calcium lead telluride CaPb3Te4 (Pm-3m) by PBEsol (remark: doubtful) → mixing enthalpy with respect to Fm-3m CaTe and Fm-3m PbTe 9.518 meV/atom